According to r2SCAN, tetragonal Ti<sub>3</sub>MoCo<sub>2</sub> (No. 123) has an energy above hull of 37 meV/atom, a cohesive energy of 5.13 eV/atom, a states at Fermi level of 0.70 per eV per atom, an unenhanced Sommerfeld coefficient of 9.96 mJ/(mol K²) and a density of 7.00 g/cm³.
At the r2SCAN level, rhombohedral SrMg<sub>4</sub>AgZn<sub>2</sub> (No. 166) shows an energy above hull of 101 meV/atom, a cohesive energy of 1.89 eV/atom, a states at Fermi level of 0.42 per eV per atom, an unenhanced Sommerfeld coefficient of 7.84 mJ/(mol K²) and a density of 3.83 g/cm³.